First-principles data

When tetragonal FeN4 (space group P4/mmm) is calculated with r²SCAN, the visible light transmission (VLT) at 200 nm film thickness is 0.0 %, the spectral reflectance at 633 nm is 43 %, the Q_LSP (−ε′/ε″) at 633 nm is 0.00 and the reflectance contrast between polarisations at 633 nm is 5 points.